[r²SCAN] rhombohedral ScBiO3 in R3c: conventional cell volume (hexagonal axes) = 414.0 Å³, number of formula units Z = 6
[PBEsol] tetragonal ordered Hf0.8Zr0.2N in I4/m: conventional cell volume (20 atoms) = 229.6 Å³
[rVV10] trigonal NbSn3S2Se3 in P3m1: conventional cell volume (Z = 1) = 227.6 Å³
[r2SCAN+rVV10] Zn3Al2Te6 in C2: conventional cell volume (22 atoms) = 649.7 Å³
[PBE+D3(BJ)] orthorhombic Mo3TaS8 in Imm2: conventional cell volume = 421.6 Å³, number of atoms in the cell = 24
[r²SCAN] tetragonal VTi4Ge3 in I4/mcm: conventional cell volume = 493.1 Å³, number of atoms in the cell = 32
[PET-MAD-S 1.6 (machine-learned potential)] orthorhombic PtLaSiGe in Amm2: conventional cell volume (16 atoms) = 326.9 Å³
[PBEsol] monoclinic Na2H2NI in Pm: conventional cell volume (6 atoms) = 100.5 Å³, volume per atom = 16.75 Å³
[PBEsol] tetragonal MgNa2SiSe4 in I-42m: conventional cell volume (Z = 2) = 361.6 Å³
[r²SCAN] monoclinic Ni2LaGe2 in C2/c: conventional cell volume (20 atoms) = 355.2 Å³
[r²SCAN] RbMoO3 in Pm-3m: conventional cell volume (5 atoms) = 62.35 Å³
[PBEsol] TeO2 in Ima2: conventional cell volume = 388.4 Å³, number of atoms in the cell = 24
[TM] hexagonal SO3 in P6322: conventional cell volume (8 atoms) = 60.53 Å³, volume per atom = 7.566 Å³
[PET-MAD-S 1.6+D3(BJ) (machine-learned potential)] cubic NbKN2 in Fd-3m: conventional cell volume = 687.2 Å³, number of formula units Z = 8
[r2SCAN+rVV10] cubic Mg3AgSe4 in Pm-3m: conventional cell volume (8 atoms) = 162.4 Å³
[PBEsol] tetragonal Cu4Al3 in I4/mmm: conventional cell volume = 178.4 Å³, number of atoms in the cell = 14